Simulation summary

orthorhombic CdSnTe₄Zn₂ (space group Ama2); AM05 (remark: doubtful: it includes the strain energy of another functional's geometry); configurational energy (I4̄ ordering taken as zero): 4.344 meV atom⁻¹